First-principles data

## Ba2EuPaO6 (P2_1/c)
r²SCAN results
electron DOS mass mde: 8.8 mₑ
effective conduction band density of states (300 K): 6.6e+20 cm⁻³
separation between the lowest conduction band and the next one of the same spin: 0.00 eV
energy distance to the bottom of the conduction band of opposite spin: 2.62 eV
valence-band hole effective mass: 3.4 mₑ
density-of-states mass md* for holes: 2.8 mₑ

## Tl2PaI2Br4 (C2/m)
r2SCAN+rVV10 results
electron DOS mass mde: 2.5 mₑ
effective conduction band density of states (300 K): 9.8e+19 cm⁻³
separation between the lowest conduction band and the next one of the same spin: 0.04 eV
energy distance to the bottom of the conduction band of opposite spin: 0.49 eV
density-of-states mass md* for holes: 14 mₑ
valence-band effective DOS at 300 K: 1.3e+21 cm⁻³

## KFe4(PO4)3 (P2_1/c)
r2SCAN+U results
electron DOS mass mde: 6.8 mₑ
effective conduction band density of states (300 K): 4.4e+20 cm⁻³
separation between the lowest conduction band and the next one of the same spin: 0.00 eV
energy distance to the bottom of the conduction band of opposite spin: 0.17 eV
density-of-states mass md* for holes: 14 mₑ
valence-band effective DOS at 300 K: 1.4e+21 cm⁻³

## YZnInS3 (Cmcm)
r²SCAN results
electron DOS mass mde: 2.3 mₑ
effective conduction band density of states (300 K): 8.6e+19 cm⁻³
splitting between the lowest and second-lowest conduction bands: 0.00 eV
valence-band hole effective mass: 0.71 mₑ
density-of-states mass md* for holes: 0.72 mₑ
valence-band effective DOS at 300 K: 1.5e+19 cm⁻³

## C4H10Cl2S2Zn (P2_1/c)
r2SCAN+rVV10 results
electron DOS mass mde: 5.7 mₑ
effective conduction band density of states (300 K): 3.4e+20 cm⁻³
splitting between the lowest and second-lowest conduction bands: 0.00 eV
valence-band hole effective mass: 5.0 mₑ
density-of-states mass md* for holes: 6.6 mₑ
valence-band effective DOS at 300 K: 4.2e+20 cm⁻³

## Fe2PdO5 (C2/c)
r2SCAN+U results
electron DOS mass mde: 1.1 mₑ
effective conduction band density of states (300 K): 2.8e+19 cm⁻³
separation between the lowest conduction band and the next one of the same spin: 0.13 eV
valence-band hole effective mass: 3.4 mₑ
density-of-states mass md* for holes: 5.7 mₑ
valence-band effective DOS at 300 K: 3.4e+20 cm⁻³

## SrVSbO6 (P-31c)
r²SCAN results
electron DOS mass mde: 1.9 mₑ
effective conduction band density of states (300 K): 6.6e+19 cm⁻³
splitting between the lowest and second-lowest conduction bands: 0.00 eV
valence-band hole effective mass: 8.1 mₑ
density-of-states mass md* for holes: 21 mₑ
valence-band effective DOS at 300 K: 2.5e+21 cm⁻³

## Mg3Ta6O11 (P-3m1)
r²SCAN results
electron DOS mass mde: 3.3 mₑ
effective conduction band density of states (300 K): 1.5e+20 cm⁻³
splitting between the lowest and second-lowest conduction bands: 1.49 eV
valence-band hole effective mass: 2.2 mₑ
density-of-states mass md* for holes: 3.2 mₑ
valence-band effective DOS at 300 K: 1.4e+20 cm⁻³

## C10H16N4Se3 (P2_1)
r2SCAN+rVV10 results
electron DOS mass mde: 3.4 mₑ
effective conduction band density of states (300 K): 1.6e+20 cm⁻³
splitting between the lowest and second-lowest conduction bands: 0.00 eV
valence-band hole effective mass: 6.8 mₑ
density-of-states mass md* for holes: 6.1 mₑ
valence-band effective DOS at 300 K: 3.8e+20 cm⁻³

## KCoFe(PO4)2 (P21/c)
r2SCAN+U results
electron DOS mass mde: 14 mₑ
effective conduction band density of states (300 K): 1.3e+21 cm⁻³
separation between the lowest conduction band and the next one of the same spin: 0.00 eV
energy distance to the bottom of the conduction band of opposite spin: 1.38 eV
valence-band hole effective mass: 18 mₑ
density-of-states mass md* for holes: 8.7 mₑ

## CaV2O5 (Pmmn)
r2SCAN+U results
electron DOS mass mde: 11 mₑ
effective conduction band density of states (300 K): 9.2e+20 cm⁻³
separation between the lowest conduction band and the next one of the same spin: 0.00 eV
valence-band hole effective mass: 6.8 mₑ
density-of-states mass md* for holes: 17 mₑ
valence-band effective DOS at 300 K: 1.7e+21 cm⁻³

## Na3ScAl2Se6 (C2/m)
r²SCAN results
electron DOS mass mde: 4.2 mₑ
effective conduction band density of states (300 K): 2.1e+20 cm⁻³
splitting between the lowest and second-lowest conduction bands: 0.19 eV
valence-band hole effective mass: 1.0 mₑ
density-of-states mass md* for holes: 2.2 mₑ
valence-band effective DOS at 300 K: 8.5e+19 cm⁻³

## CaGaSbO5 (C2/c)
r²SCAN results
electron DOS mass mde: 0.36 mₑ
effective conduction band density of states (300 K): 5.4e+18 cm⁻³
splitting between the lowest and second-lowest conduction bands: 2.75 eV
valence-band hole effective mass: 2.9 mₑ
density-of-states mass md* for holes: 3.8 mₑ
valence-band effective DOS at 300 K: 1.8e+20 cm⁻³

## Rb2KCaF5 (P4/mmm)
r²SCAN results
electron DOS mass mde: 0.59 mₑ
effective conduction band density of states (300 K): 1.2e+19 cm⁻³
splitting between the lowest and second-lowest conduction bands: 1.53 eV
density-of-states mass md* for holes: 31 mₑ
valence-band effective DOS at 300 K: 4.2e+21 cm⁻³
valence-band separation Ev1 − Ev2: 0.00 eV

## PrHBr2 (R3m)
r2SCAN+rVV10 results
electron DOS mass mde: 5.9 mₑ
effective conduction band density of states (300 K): 3.6e+20 cm⁻³
splitting between the lowest and second-lowest conduction bands: 0.00 eV
valence-band hole effective mass: 1.3 mₑ
density-of-states mass md* for holes: 1.3 mₑ
valence-band effective DOS at 300 K: 3.8e+19 cm⁻³

## Ba2(C2HO4)2(C2O4)·2H2O (P21/c)
r2SCAN+rVV10 results
electron DOS mass mde: 5.3 mₑ
effective conduction band density of states (300 K): 3.1e+20 cm⁻³
splitting between the lowest and second-lowest conduction bands: 0.00 eV
valence-band hole effective mass: 11 mₑ
density-of-states mass md* for holes: 14 mₑ
valence-band effective DOS at 300 K: 1.3e+21 cm⁻³